Calculated properties

According to DFT (r2SCAN), the (2 1 1) surface of B2 LaZn (remark: on (211), with the saddle 0.24 eV below the gas) has a dissociative adsorption barrier of gas-phase NH₃ (r2SCAN) of 0.00 eV.

At the DFT (r2SCAN) level, the (1 1 0) surface of CdIn₂GeAs₄ in I-42m (remark: on the CdGeAs2 side of (110), N next to Ge, H to As) shows a dissociative adsorption barrier of gas-phase NH₃ (r2SCAN) of 0.34 eV, a kinetic barrier to dissociation of surface-bound NH₃ with the r2SCAN meta-GGA of 1.36 eV, an ETS(NH₃ dissociation, r²SCAN) of 0.343 eV and a DFT-r2SCAN energy of side-by-side NH₃ dissociation products of -0.65 eV.